When the (0001) surface of NiZrO3 in R-3 is calculated with the study of adsorption in HSE06+D4 (starting from r2SCAN's structures), the OH adsorption energy (HSE06+D4) is 1.758 eV.